r2SCAN + spin-orbit coupling gives negative charge carriers (e⁻) in wurtzite-kesterite Ag2ZnSiS4 a (S²σ/τ)_max at room temperature of 1.9 ×10¹⁰ W/(m K² s), a (S²σ/τ)_max at T = 600 K of 5.3 ×10¹⁰ W/(m K² s) and a (S²σ/τ)_max at T = 900 K of 9.4 ×10¹⁰ W/(m K² s).